[DFT-r2SCAN] Ba3ScFe2O9 (space group P-3m1), neutral v_Ba (site 2 of 2), 30 atoms per supercell: avg. 1NN radial relaxation around the defect (+ outward, − inward) = 0.024 angstrom, greatest distance moved by any host atom = 0.179 angstrom